Simulation summary

Crystal	Symmetry	System	Functional	Remark	Result	experiment
a-AlN	-	silicon atom occupying an aluminum site	HSE06	this method failed its lab check in oxides; a learned potential made the glass; the carrier often lies away from the defect	CTL standard deviation across sites, (+1/0), relative to E_VBM 0.25 eV	-
gold	Fm-3m	-	PET-OMat, Reuss's bound at 300 K, on a structure that the potential relaxed and DFT didn't	-	incompressibility 116 GPa	bulk modulus = 173.5 GPa (fcc, 298 K)
HfZr3O8	P1	Al on Zr's site, site 1a at 0.53 1.0 0.5, in the growth that favours it most	r2SCAN with HSE06 band edges	-	E_form (EF at midgap) 1.03 eV	-
F2 Mn1 Ni1 O2	P2/c	-	r2SCAN+U	-	electron band mass 7.70 m0	-